Computed values

Calculations on TaIrB in Pmma with r2SCAN yield a ρλ along the worst axis of 52.0 ×10⁻¹⁶ Ω m².
Calculations on Pb2SnS3 in Imm2 with r²SCAN+rVV10 yield an energy separation between the two highest valence bands of 1.32 eV.
Calculations on chlorine incorporated on the oxygen sublattice paired with lithium incorporated on the gallium sublattice in β-gallia with HSE06 (remark: the host may rearrange around Cl_O–Li_Ga(+2)) yield an E(+2/+1) - E_VBM of 0.65 eV and an E_CBM - E(+2/+1) of 3.54 eV.
With r2SCAN, we obtain for Sr2DyNbO6 in P2_1/c (T = 300 K) a 50% thermal conductivity accumulation frequency at 100 nm grain size of 71 cm-1 and a 90% thermal conductivity accumulation frequency at 100 nm grain size of 218 cm-1.
Calculations on lithium tellurite in P-1 with r²SCAN+rVV10 yield a calculated bandgap energy of 3.78 eV.
Calculations on KLiPaS3 in Cmcm with r²SCAN shifted to the HSE06 gap yield a refractive index n along [100] at λ = 589 nm of 2.26, a RI at 589 nm (along b) of 2.05 and an index of refraction for c-polarized light (589 nm) of 2.19.
Calculations on Cu2HgIn2Se4S in Cm with N12-SX yield a calculated bandgap energy of 0.43 eV.
Calculations on InSbS4 in P2/m with optB86b-vdW yield a V/N of 22.9 Å3/atom.
In experiments on unstrained CdSe (P63mc), the band gap is 1.7 eV (bulk). Calculations on cadmium(II) selenide in P4_2/mnm (biaxial ε∥ = +1.5%, (100) plane) with HSE06 yield a calculated bandgap energy of 1.58 eV.
Calculations on AuPS2 in Cm (ε_[001] = +2.4%, uniaxial) with PET-OMAD-S+D3(BJ) (machine-learned potential) yield a wavenumber of the lowest-lying optical phonon at the Brillouin zone centre (negative if imaginary) of 76.48 cm-1.
With r2SCAN, we obtain for Ti6Nb5Au in Immm a net magnetic moment μ of 0.00 μB per atom.
Calculations on hole carriers in Sr3AlHO4 in I4/mcm with r²SCAN with spin–orbit coupling yield a Seebeck coefficient (1e+18 cm⁻³ doping, 900 K) of 816 μV K⁻¹, a Seebeck coefficient (1e+19 cm⁻³ doping, 900 K) of 617 μV K⁻¹, a Seebeck coefficient (1e+20 cm⁻³ doping, 900 K) of 419 μV K⁻¹ and a Seebeck coefficient (1e+21 cm⁻³ doping, 900 K) of 221 μV K⁻¹.
With r²SCAN+rVV10, we obtain for a-Ge0.2Sb0.26Se0.05S0.49 (remark: a learned potential made the glass) an average Born effective charge of Ge of 2.46 e, an average Born effective charge of S of -1.90 e, an average Born effective charge of Sb of 2.00 e and an average Born effective charge of Se of -1.67 e.
With r²SCAN+rVV10, we obtain for ordered Sn0.5Ge0.5Se in Pmn2_1 (T = 300 K) a frequency at 50% cumulative lattice thermal conductivity of 44 cm-1 and a frequency at 90% cumulative lattice thermal conductivity of 101 cm-1.
Calculations on CaSc3Al8 in R3m with r2SCAN yield a formation energy from the elements of -0.46 eV atom⁻¹.
With r2SCAN, we obtain for amorphous Co65B15Hf14Cr6 (remark: a learned potential made the glass) a ρ of 9.80 g/cm3.